Computed values

* TaTiC2 (P4/mmm): DFT-r2SCAN density of states within about 0.2 eV of the Fermi level 0.282 states/eV per atom, mean Fermi velocity 7.263 10⁵ m/s, Drude plasma energy (mean over directions) 6.390 eV, Drude plasma energy (in the basal plane) 6.391 eV, Drude plasma energy (along c) 6.389 eV, resistivity times mean free path, ρλ (mean over directions) 9.524 10⁻¹⁶ Ω m²
* Ag9Cu (C2/m), +2% uniaxial strain along [001]: DFT-PBEsol density of states within about 0.2 eV of the Fermi level 0.243 states/eV per atom, energy relative to the unstrained cell 1.499 meV/atom, uniaxial stress, positive in tension 1.408 GPa